DFT results

r2SCAN+rVV10 predicts that SrGa2Se2S2 (Cccm, no. 66) has a highest mode slope of 6.1 cm-1/GPa, a highest mode Gruneisen parameter of 0.61, a least Gruneisen parameter of modes from 50 cm-1 of -0.6 and a bulk modulus of 38 GPa. r²SCAN gives AlTaO4 (C2/m, no. 12) a highest mode slope of 5.5 cm-1/GPa, a highest mode Gruneisen parameter of 1.16, a least Gruneisen parameter of modes from 50 cm-1 of -0.87 and a bulk modulus of 201 GPa.